First-principles data

Co3NiSi2 in P-4m2 was studied in PET-OMat-S (machine-learned potential), where its conventional cell volume (6 atoms) equals 73.57 Å³ and its volume per atom equals 12.26 Å³. Within DFT (PBEsol), ordered Sn0.125Si0.375Ge0.5 in P-43m is found to have a unit cell volume of 184.2 Å³ and a number of atoms in the cell of 8. zinc-blende CdSe in F-43m was studied in DFT (PBEsol), where its volume of the unit cell (8 atoms) equals 225.9 Å³ and its volume per atom equals 28.24 Å³. Co3MnNi2Pt2 in C2/m was studied in DFT (PBEsol), where its unit cell volume equals 192.1 Å³ and its number of formula units Z equals 2. Within r2SCAN+rVV10, at 300 K with vibrations, CsTi3Bi5 in P6/mmm is found to have a unit cell volume of 276.8 Å³, a number of formula units Z of 1 and a volume per atom of 30.75 Å³. Within DFT (r2SCAN), ClFGe in P4/nmm is found to have a unit cell volume of 103.3 Å³, a number of formula units Z of 2 and a volume per atom of 17.22 Å³. CNb2 in P-3m1 was studied in MS-B86bl, where its conventional cell volume equals 42.12 Å³ and its number of formula units Z equals 1. Within r2SCAN+U, Mn3O4Zn in P63mc is found to have a unit cell volume of 207.2 Å³ and a number of formula units Z of 2. Within DFT (r2SCAN), Ca2Ni3RhAs4 in P-4m2 is found to have a unit cell volume of 165.7 Å³ and a number of atoms in the cell of 10. Cu2Pt5Zr in I4/mmm was studied in DFT (PBEsol), where its cell volume (Z = 2) equals 233.7 Å³ and its volume per atom equals 14.61 Å³. SSeZr in P3m1 was studied in r2SCAN+rVV10, where its unit-cell volume (3 atoms) equals 72.78 Å³. Within PBE0, Cu3Pt in Pm-3m is found to have a unit cell volume of 51.12 Å³, a number of formula units Z of 1 and a volume per atom of 12.78 Å³. CuPt-type GaInP2 was studied in DFT (PBEsol), where its conventional cell volume (hexagonal axes) equals 272.5 Å³, its number of formula units Z equals 3 and its volume per atom equals 22.71 Å³. Within SOGGA, CGaRu3 in Pm-3m is found to have a cell volume of 62.41 Å³ and a number of atoms in the cell of 5. ordered Sr0.25Ca0.75Te in Cmmm was studied in r2SCAN+D3(BJ)-ATM, where its unit cell volume equals 531.1 Å³ and its number of atoms in the cell equals 16. ordered Sn0.25Si0.25Ge0.5 in Cm was studied in PET-OMAD-S (machine-learned potential), where its volume of the conventional unit cell (8 atoms) equals 208.8 Å³. NTi in P63/mmc was studied in DFT (r2SCAN), where its cell volume (Z = 2) equals 44.49 Å³. Al2GeMgN4 in Pmn21 was studied in DFT (r2SCAN), where its volume of the unit cell equals 176.6 Å³ and its number of formula units Z equals 2. TaNbAgNi in P4mm was studied in PET-OMat-S (machine-learned potential), where its unit cell volume (Z = 1) equals 65.27 Å³. Within AM05, A15 SnV3 in Pm-3n is found to have a unit-cell volume of 117.8 Å³, a number of atoms in the cell of 8 and a volume per atom of 14.73 Å³. hexagonal Si3Ti5 was studied in DFT (r2SCAN), where its conventional cell volume (16 atoms) equals 245.3 Å³. H2Pd2Pt in Pbam was studied in DFT (PBEsol), where its unit cell volume (Z = 4) equals 205.0 Å³ and its volume per atom equals 10.25 Å³. LaO4V in I41/a was studied in DFT (PBEsol), where its unit-cell volume (Z = 4) equals 316.4 Å³. WTiSiC3 in P3m1 was studied in vdW-DF2, where its conventional cell volume equals 77.18 Å³ and its number of formula units Z equals 1.